DFT-LDA predicts that SnGeS4 (I-4) (remark: doubtful: it relaxed to a cell whose proportions differ from the given one's by over 8%) has an enthalpy of mixing ΔH_mix from the I-42d end members GeS2 and SnS2 of -3.756 meV atom⁻¹.